r2SCAN meta-GGA run on sulvanite-type TaCu₃S₄, (110) surface plane, outermost layer half a plane of Cu₂S₂, subsurface CuTaS₂, from the bulk band edges finished: surface ionization energy = 5.0 eV
r²SCAN+U run on NiBa₄O₆ (space group R3̄c) finished: rms displacement along one axis at 298 K (Ba) = 0.090 Å, rms displacement along one axis at 298 K (Ni) = 0.067 Å, rms displacement along one axis at 298 K (O) = 0.092 Å
r2SCAN meta-GGA run on AlMnSi (space group I4mm), (101) surface plane, outermost layer Al, subsurface Mn, from the bulk band edges finished: surface ionization energy = 4.5 eV
r²SCAN+rVV10 run on InBi₂AgSe₅ (space group Cmc2₁) finished: energy above hull = 56 meV/atom, cohesive energy = 3.12 eV/atom, density = 7.03 g/cm³, formation energy with spin-orbit coupling = -0.358 eV/atom
r²SCAN + SOC run on PtS (space group P42/m), electrons (remark: The undoped crystal's own electrons and holes change the coefficient by 10 μV/K or more up to 10¹⁹ per cm³ at 600 K and up to 10²⁰ at 900 K, and the second set's often at heavier doping and lower temperature too. Those values hang on the gap, and on giving electrons and holes the same relaxation time. r2SCAN usually makes a gap too narrow. HSE06 gives these bands a gap of 1.19 eV) finished: Seebeck coefficient at 300 K (doping 1e+18 per cm³) = -471 μV/K, Seebeck coefficient at 300 K (doping 1e+19 per cm³) = -275 μV/K, Seebeck coefficient at 300 K (doping 1e+20 per cm³) = -99 μV/K, Seebeck coefficient at 300 K (doping 1e+21 per cm³) = -43 μV/K
r²SCAN with HSE06 band edges run on Na2PdP2O7 (space group C2/c), O vacancy, site 8f at 0.11 0.22 0.01, in the growth that favours it most (remark: further charges may be stable) finished: formation energy with Fermi level at valence band top (charge 0) = 1.96 eV
r2SCAN meta-GGA run on NiAs-type SnAu, dilute Al solute (remark: it replaces Sn) finished: heat of solution at saturation = 0.33 eV, change of volume = -9.4 Å³ per solute atom
r²SCAN+rVV10 run on CuK₃S₂ (space group R3̄c) finished: mean Bader basin volume (K) = 23.6 Å³, mean Bader basin volume (Cu) = 25.3 Å³, mean Bader basin volume (S) = 40.8 Å³
r2SCAN meta-GGA run on Y2MgRu3 (space group P63/mmc) finished: interband ε2 (0.5 eV) = 55, interband ε2 (0.75 eV) = 51, interband ε2 (1 eV) = 42, interband ε2 (1.25 eV) = 36, interband ε2 (1.5 eV) = 31, interband ε2 (2 eV) = 22
r2SCAN meta-GGA run on Sn₆NiTm₂ (space group Cmmm), (001) surface plane, outermost layer half a plane of Tm₂Sn₂, subsurface NiSn₄ finished: tensile surface stress averaged over directions = 0.7 N/m
r²SCAN+rVV10 run on C₃H₇N₁₁O₂ (space group Cc) finished: distance to the next valence band = 0.00 eV
r2SCAN meta-GGA run on CuCrHfS4 (space group P2/m) finished: nearest neighbours (Cu–S) = 2.18 Å, nearest neighbours (Cr–S) = 2.42 Å, nearest neighbours (Hf–S) = 2.53 Å